compound	symmetry	functional	E_form [eV/atom]
NbPbRh	F-43m	DFT-HSE06	-0.36